Computed values

With r²SCAN, we obtain for Y3Mg3AuAl2 (P-62m) (remark: metallic, and in good metals electrons carry most of the heat) a bulk modulus divided by modulus of rigidity of 1.58, a vl of 5.08 km/s, a shear wave velocity of 2.98 km/s, a Debye-averaged speed of sound of 3.30 km/s, a ΘD of 344 K and a minimum lattice thermal conductivity κ_min of 0.75 W/mK. With r²SCAN, we obtain for Hf2ON2 (P1) a bulk modulus divided by modulus of rigidity of 2.07, a vl of 5.95 km/s, a shear wave velocity of 3.22 km/s, a Debye-averaged speed of sound of 3.60 km/s, a ΘD of 459 K and a minimum lattice thermal conductivity κ_min of 1.3 W/mK.